compound; space group; theory; remark; result
orthorhombic CsYbI₃; Pnma; MACE-MPA-0 (machine-learned potential); -; "cell volume V 936.0 Å³; number of atoms in the cell 20"
trigonal Sr₃ZnTa₂O₉; P3̄m1; r2SCAN; -; cell volume V (15 atoms) 194.1 Å³
AlPSeS3; P-4; HSE06+D3; -; "cell volume V 527.8 Å³; number of formula units Z 4"
Nb6NiAu; Pm-3; SG4; -; "cell volume V 133.1 Å³; number of atoms in the cell 8"
tetragonal LaZnAl₂Sn; I4mm; r2SCAN; -; cell volume V (Z = 2) 220.0 Å³
tetragonal TiRuIrAl; P4mm; LDA; -; cell volume V (4 atoms) 53.98 Å³
NiTa2O6; P21/c; r2SCAN+U; -; cell volume V (18 atoms) 205.0 Å³
rhombohedral Co₂NiAl₂; R3m; HSE06; doubtful; "cell volume V (hexagonal axes) 185.1 Å³; number of formula units Z 3"
Ag2HgSnSe3Te; Cm; LDA; -; "cell volume V (Z = 2) 448.7 Å³; volume per atom 28.04 Å³"
monoclinic HgCd₃Te₂Se₂; C2/m; r2SCAN; -; "cell volume V 498.2 Å³; number of formula units Z 2; volume per atom 31.14 Å³"
hexagonal Gd₂OSeF₂; P6₃/m; r2SCAN; -; cell volume V (36 atoms) 599.4 Å³
Ti4Co5Ag; P4/mmm; PET-OMat-S (machine-learned potential); -; cell volume V (Z = 1) 133.9 Å³
CaMg14CrO16; Pmmm; HSE06; -; "cell volume V 310.4 Å³; number of atoms in the cell 32; volume per atom 9.700 Å³"
orthorhombic Pd₂PtAgO₆; Cmmm; r2SCAN; -; "cell volume V 230.9 Å³; number of formula units Z 2; volume per atom 11.55 Å³"
orthorhombic K₂PdS₂; Cmc2₁; PBEsol; -; cell volume V (20 atoms) 486.6 Å³
monoclinic SnPb₃Se₃Te; Pm; rev-vdW-DF2; -; "cell volume V 243.5 Å³; number of formula units Z 1"
orthorhombic ScCrB₄; Pbam; r2SCAN; -; "cell volume V 215.5 Å³; number of atoms in the cell 24; volume per atom 8.980 Å³"
tetragonal Y₁₀C₃Bi₄; I4/mmm; r2SCAN+rVV10; -; "cell volume V 838.1 Å³; number of formula units Z 2; volume per atom 24.65 Å³"
monoclinic Sr₂CaPbTe₄; P2/m; r2SCAN; -; "cell volume V (8 atoms) 286.6 Å³; volume per atom 35.82 Å³"
hexagonal KCo(HCO₂)₃; P6₃22; r2SCAN+U; -; "cell volume V 363.2 Å³; number of atoms in the cell 28"
tetragonal Cd₂Hg₂ZnTe₅; I4̄m2; PBEsol; -; "cell volume V (20 atoms) 661.5 Å³; volume per atom 33.07 Å³"
orthorhombic NiRhPd₁₄; Amm2; r2SCAN; -; cell volume V (32 atoms) 472.0 Å³
tetragonal CuGa₂SbSe₂; I4̄m2; MS2; -; cell volume V (Z = 2) 288.5 Å³
Li3BO3; P21/c; PBE+D3; -; "cell volume V 237.7 Å³; number of atoms in the cell 28; volume per atom 8.490 Å³"